## C₉H₁₆Cl₂NO₈Pr [No. 2]
r2SCAN+rVV10 results
electron DOS mass m_de: 16 mₑ
electron effective density of states (Nc) at 300 K: 1.6e+21 cm^-3
splitting between the lowest and second-lowest conduction bands: 0.09 eV
hole effective mass: 8.1 mₑ
hole density-of-states effective mass: 6.7 mₑ
300 K effective density of valence-band states N_V: 4.4e+20 cm^-3

## Y3GaS6 [Cmc21]
r2SCAN results
electron DOS mass m_de: 1.8 mₑ
electron effective density of states (Nc) at 300 K: 6e+19 cm^-3
splitting between the lowest and second-lowest conduction bands: 0.00 eV
hole effective mass: 0.92 mₑ
hole density-of-states effective mass: 1.8 mₑ
300 K effective density of valence-band states N_V: 6e+19 cm^-3

## orthorhombic Nd₂NiO₄ [No. 64]
r2SCAN+U results
electron DOS mass m_de: 1.5 mₑ
electron effective density of states (Nc) at 300 K: 4.7e+19 cm^-3
ΔE to next CB (same spin): 0.10 eV
hole effective mass: 1.1 mₑ
hole density-of-states effective mass: 2.6 mₑ
300 K effective density of valence-band states N_V: 1e+20 cm^-3

## Rb₂KAg₃P₂ [No. 166]
r2SCAN+rVV10 results
electron DOS mass m_de: 0.53 mₑ
electron effective density of states (Nc) at 300 K: 9.6e+18 cm^-3
splitting between the lowest and second-lowest conduction bands: 0.65 eV
hole effective mass: 1.3 mₑ
hole density-of-states effective mass: 2.9 mₑ
300 K effective density of valence-band states N_V: 1.2e+20 cm^-3

## ZnHfN₂ [No. 141]
r2SCAN results
electron DOS mass m_de: 0.57 mₑ
electron effective density of states (Nc) at 300 K: 1.1e+19 cm^-3
splitting between the lowest and second-lowest conduction bands: 0.01 eV
hole effective mass: 0.60 mₑ
hole density-of-states effective mass: 1.7 mₑ
300 K effective density of valence-band states N_V: 5.7e+19 cm^-3

## CeInCl4 [C2/c]
r2SCAN+U results
electron DOS mass m_de: 31 mₑ
electron effective density of states (Nc) at 300 K: 4.3e+21 cm^-3
ΔE to next CB (same spin): 0.00 eV
hole density-of-states effective mass: 34 mₑ
300 K effective density of valence-band states N_V: 4.9e+21 cm^-3
energy offset ΔE to the next same-spin valence band: 0.39 eV

## Yb2WO6 [P2/c]
r2SCAN results
electron DOS mass m_de: 13 mₑ
electron effective density of states (Nc) at 300 K: 1.2e+21 cm^-3
ΔE to next CB (same spin): 0.00 eV
energy distance to the bottom of the conduction band of opposite spin: 2.47 eV
hole effective mass: 11 mₑ
hole density-of-states effective mass: 5.7 mₑ

## KTl₃Br₄ [No. 65]
r2SCAN+rVV10 results
electron DOS mass m_de: 0.50 mₑ
electron effective density of states (Nc) at 300 K: 9e+18 cm^-3
splitting between the lowest and second-lowest conduction bands: 0.24 eV
hole effective mass: 0.42 mₑ
hole density-of-states effective mass: 0.53 mₑ
300 K effective density of valence-band states N_V: 9.8e+18 cm^-3